orthorhombic MgB2C2 [Pnnm, No. 58]
functional: DFT (PBEsol)
total spin moment: 0.00 μB per formula unit

tetragonal La5PbSi2O [I4/mcm, No. 140]
functional: r2SCAN meta-GGA
total spin moment: 0.00 μB per formula unit

NaTe2 [Pnnm]
functional: r2SCAN+rVV10
total spin moment: 0.00 μB per formula unit

orthorhombic Li2SnTeO6 [Pnn2, No. 34]
functional: DFT (PBE)
total spin moment: 0.00 μB per formula unit

Y4MgCdGe4 [P4/mbm]
functional: r2SCAN meta-GGA
total spin moment: 0.00 μB per formula unit

YCo2Ge2 [I4/mmm]
functional: r2SCAN meta-GGA
total spin moment: 0.00 μB per formula unit

IrGe2 [Cmce]
functional: r2SCAN meta-GGA
total spin moment: 0.00 μB per formula unit

LiGaSi2O6 [C2/c]
functional: HSE06 hybrid DFT
total spin moment: 0.00 μB per formula unit

K2Ti2Sb2O [I4/mmm]
functional: r2SCAN meta-GGA
total spin moment: 0.00 μB per formula unit

hexagonal Ti2Fe3Ga [P63/mmc, No. 194]
functional: r2SCAN meta-GGA
total spin moment: 3.70 μB per formula unit

trigonal Cs2Sc6Se6S3 [P-31m, No. 162]
functional: r2SCAN+rVV10
total spin moment: 0.00 μB per formula unit

tetragonal TiRh2NiB [P4/mmm, No. 123]
functional: HSE06 hybrid DFT
remark: another spin order may be lower
total spin moment: 0.96 μB per formula unit

hexagonal MgFeAs [P-62m, No. 189]
functional: r2SCAN meta-GGA
total spin moment: 0.00 μB per formula unit

FeCo4Al3 [P4/mmm]
functional: r2SCAN meta-GGA
remark: the magnetic order is undecided
total spin moment: 5.45 μB per formula unit

tetragonal Hg3ZnTe4 [I-42m, No. 121]
functional: r2SCANh
total spin moment: 0.00 μB per formula unit

monoclinic Ti2Au3 [C2/m, No. 12]
functional: DFT (PBEsol)
remark: another spin order may be lower
total spin moment: 1.35 μB per formula unit

BiTaO4 [C2/c]
functional: r2SCAN+rVV10
total spin moment: 0.00 μB per formula unit

trigonal CoAgAl2 [P-3m1, No. 164]
functional: r2SCAN meta-GGA
remark: another spin order may be lower
total spin moment: 1.04 μB per formula unit

rhombohedral Gd6WO12 [R-3, No. 148]
functional: r2SCAN meta-GGA
total spin moment: 0.00 μB per formula unit

SrLaNiO4 [I4mm]
functional: r2SCAN+U
remark: the magnetic order is undecided
total spin moment: 1.00 μB per formula unit

monoclinic NaAlSi3O8 [C2, No. 5]
functional: r2SCAN meta-GGA
total spin moment: 0.00 μB per formula unit

zircon-type ScVO4 [I41/amd]
functional: r2SCAN+rVV10
total spin moment: 0.00 μB per formula unit

tetragonal SrNdV2O5 [P4/mmm, No. 123]
functional: r2SCAN+rVV10
remark: doubtful; another spin order may be lower
total spin moment: 6.20 μB per formula unit

rhombohedral Ti3B2N2 [R-3m, No. 166]
functional: r2SCAN meta-GGA
total spin moment: 0.00 μB per formula unit

monoclinic Nb5Mn4Pd [C2, No. 5]
functional: r2SCAN meta-GGA
total spin moment: 0.00 μB per formula unit

Fe4Co [Fmmm]
functional: r2SCAN+rVV10
total spin moment: 12.45 μB per formula unit

trigonal Si2O3Br2 [P321, No. 150]
functional: rev-vdW-DF2
total spin moment: 0.00 μB per formula unit

Ag2MgGeTe4 [I-42m]
functional: r2SCAN+rVV10
total spin moment: 0.00 μB per formula unit

triclinic Lu2In2Hf3O12 [P1, No. 1]
functional: DFT (PBE)
total spin moment: 0.00 μB per formula unit

ScVMo2C4 [P-3m1]
functional: r2SCAN meta-GGA
total spin moment: 0.29 μB per formula unit

tetragonal Li2W2O7 [I4/mmm, No. 139]
functional: r2SCAN+D4
total spin moment: 0.00 μB per formula unit

orthorhombic GaAlSe3 [Pnma, No. 62]
functional: r2SCAN+rVV10
total spin moment: 0.00 μB per formula unit